Computed values

Compound  Space group  Functional  Size of the spin moment per manganese atom with spin-orbit interaction included [μ_B]
CsMnI2Cl  P4/mmm  r2SCAN+U+rVV10  4.43